Computed values

Calculations on Ti3Ni2Ga (space group P4/mmm) (on the lattice of Sc3Ni2Ga) with PBEsol+DMFT yield a Sommerfeld coefficient of 38.160 mJ/(mol K²). With PBEsol+DMFT, we obtain for orthorhombic CrRh5 (space group Cmmm) a Sommerfeld coefficient of 31.266 mJ/(mol K²). Calculations on Sc2MgCSb (space group P4/mmm) with r2SCAN yield a ΔE_hull of 0.0 meV atom⁻¹, an energy of cohesion of 4.71 eV atom⁻¹, a density of states at the Fermi energy of 0.37 per eV per atom, a bare linear specific-heat coefficient γb of 4.35 mJ/(mol K²), a density ρ of 4.57 g cm⁻³ and an E_form (SOC) of -0.725 eV atom⁻¹. With r2SCAN, we obtain for Y5Al4 (space group C2/m) a ΔE_hull of 20 meV atom⁻¹, an energy of cohesion of 4.30 eV atom⁻¹, a density of states at the Fermi energy of 0.51 per eV per atom, a bare linear specific-heat coefficient γb of 10.80 mJ/(mol K²) and a density ρ of 3.89 g cm⁻³. Calculations on hexagonal LaPd2Al3 (space group P6/mmm) with PET-OMAD-S (machine-learned potential) yield a lowest optical phonon frequency at Γ (imaginary shown as negative) of 94.99 1/cm, a mean coefficient of linear thermal expansion at room temperature of 14.17 ppm/°C, a Grüneisen γ(300 K) of 1.986, a CP(T = 300 K) of 144.06 J/(mol K) and a 298.15 K entropy of 209.04 J/(mol K). Calculations on orthorhombic CaPdAg2 (space group Cmcm) with r2SCAN yield a ΔE_hull of 41 meV atom⁻¹, an energy of cohesion of 3.33 eV atom⁻¹, a density of states at the Fermi energy of 0.34 per eV per atom, a bare linear specific-heat coefficient γb of 3.20 mJ/(mol K²) and a density ρ of 7.35 g cm⁻³. With r2SCAN+U, we obtain for NiP2O6 (space group C2/c) a Cv(50 K) of 18.0 J/(mol K), a Cv(100 K) of 54.0 J/(mol K), a Cv(200 K) of 108.0 J/(mol K), a Cv(298 K) of 141.3 J/(mol K), a Cv(600 K) of 189.9 J/(mol K) and a Cv(1000 K) of 209.7 J/(mol K). With r2SCAN, we obtain for tetragonal GaAlPN (space group P-4m2) a lowest optical phonon frequency at Γ (imaginary shown as negative) of 116.8 1/cm, a mean coefficient of linear thermal expansion at room temperature of 4.806 ppm/°C, a Grüneisen γ(300 K) of 0.859, a CP(T = 300 K) of 78.16 J/(mol K) and a 298.15 K entropy of 74.76 J/(mol K). With r2SCAN, harmonic, we obtain for BeSiAsP (space group Cc) a ratio of upper to lower edge energy of the lowest-energy phonon gap with the r2SCAN meta-GGA (taken as 1 if gapless) of 1.2, a zero-point energy EZP from r2SCAN phonons of 63.6 meV atom⁻¹ and an entropy of lattice vibrations at 298 K at the r2SCAN level of 76.8 J/(mol K). Calculations on orthorhombic HgCd3Se2Te2 (space group Cmm2) with PBEsol yield a lowest optical phonon frequency at Γ (imaginary shown as negative) of 22.38 1/cm, a mean coefficient of linear thermal expansion at room temperature of 3.517 ppm/°C, a Grüneisen γ(300 K) of 0.376, a CP(T = 300 K) of 194.40 J/(mol K) and a 298.15 K entropy of 378.80 J/(mol K). Calculations on orthorhombic Mn2Ga2AlIn (space group Pmm2) (Pmm2 atomic arrangement with 0% mixed pairs) with PBEsol+DMFT yield a Sommerfeld coefficient of 72.90 mJ/(mol K²). Calculations on the (11-20) surface of rhombohedral Ni3CuAl3 (space group R3m) (film thickness 4.0 Å) with PBEsol+DMFT yield a Sommerfeld coefficient of 47.404 mJ/(mol K²). With r2SCAN, we obtain for Ni3Sb with 6/18 of the Ni sublattice occupied by Cu a volume change vs. the unreacted elements of -18.9 %, an energy of formation ΔEf of -0.0648 eV/atom and an energy with respect to the most stable combination of other phases of 0.062 eV/atom. With r2SCAN+rVV10, we obtain for Ga2SeS2 (space group I41md) a 50 K vibrational entropy of 22.0 J/(mol K), a 100 K vibrational entropy of 56.0 J/(mol K), a 200 K vibrational entropy of 114.0 J/(mol K), a 298 K vibrational entropy of 157.0 J/(mol K), a 600 K vibrational entropy of 239.0 J/(mol K) and a 1000 K vibrational entropy of 301.5 J/(mol K). With r2SCAN, we obtain for TaRh4Zn3 (space group P4/mmm) a ΔE_hull of 0.0 meV atom⁻¹, an energy of cohesion of 4.90 eV atom⁻¹, a density of states at the Fermi energy of 0.20 per eV per atom, a bare linear specific-heat coefficient γb of 3.76 mJ/(mol K²), a density ρ of 11.8 g cm⁻³ and an E_form (SOC) of -0.637 eV atom⁻¹. With r2SCAN, harmonic, at constant volume, we obtain for orthorhombic YSi (space group Pnma) a harmonic vibrational heat capacity at 298 K calculated with r2SCAN of 45.4 J/(mol K). Calculations on monoclinic Ca3Cu8O11 (space group P2/m) (temperature: 300) with PET-OMat, anharmonic (SCPH), at 300 K, on a structure that the potential relaxed and DFT didn't yield a MLIP-based SCPH volume V at room temperature of 12.58 Å³/atom and a vibrational entropy at room temperature from SCPH with a machine-learning potential of 539 J/(mol K). With PBEsol+DMFT, we obtain for tetragonal Nb4N5 (space group I4/m) (+0.75% strain applied along the [100] axis) a Sommerfeld coefficient of 4.563 mJ/(mol K²). Calculations on rhombohedral TiVN2 (space group R-3m) (-2.4% strain applied along the [11-20] axis) with PBEsol+DMFT yield a Sommerfeld coefficient of 8.388 mJ/(mol K²). Calculations on tetragonal BaZrIr (space group P4/nmm) with r2SCAN yield a ΔE_hull of 89 meV atom⁻¹, an energy of cohesion of 5.51 eV atom⁻¹, a density of states at the Fermi energy of 0.97 per eV per atom, a bare linear specific-heat coefficient γb of 6.84 mJ/(mol K²), a density ρ of 8.20 g cm⁻³ and an E_form (SOC) of -0.553 eV atom⁻¹. With PBEsol+DMFT at 600 K with a fixed double counting, we obtain for V4CoGa3 (space group P-4m2) (double counting: fixed, bands: pbesol, kelvin: 600) a proportion of states on the magnetic ions at the poorer edge of the DMFT band gap, defined as 0 if the gap is absent or set by a broad band of 0.00 % and an electronic heat capacity coefficient by DMFT of 32.8 mJ/(mol K²). Calculations on hexagonal CaGdPd4In2 (space group P-6m2) with r2SCAN yield a ΔE_hull of 12 meV atom⁻¹, an energy of cohesion of 4.19 eV atom⁻¹, a density of states at the Fermi energy of 0.50 per eV per atom, a bare linear specific-heat coefficient γb of 9.36 mJ/(mol K²) and a density ρ of 8.60 g cm⁻³. Calculations on monoclinic YPSe (space group P21/m) with r2SCAN yield a ΔE_hull of 29 meV atom⁻¹, an energy of cohesion of 4.97 eV atom⁻¹, a density of states at the Fermi energy of 0.03 per eV per atom, a bare linear specific-heat coefficient γb of 0.18 mJ/(mol K²) and a density ρ of 5.16 g cm⁻³. With r2SCAN+rVV10, we obtain for rhombohedral K4ZnAs2 (space group R-3m) a 50 K vibrational entropy of 55.3 J/(mol K), a 100 K vibrational entropy of 136.5 J/(mol K), a 200 K vibrational entropy of 242.9 J/(mol K), a 298 K vibrational entropy of 310.1 J/(mol K), a 600 K vibrational entropy of 429.8 J/(mol K) and a 1000 K vibrational entropy of 518.7 J/(mol K).